- Co9B2Ge4 in I-42m, +4.5% uniaxial strain along [001], other dimensions held: PBEsol+DMFT Sommerfeld parameter γ 68.44 mJ/(mol K²)
- RuIrO4 in Cmmm, (010)-oriented surface, 6.3 Å film: PBEsol+DMFT Sommerfeld parameter γ 14.454 mJ/(mol K²)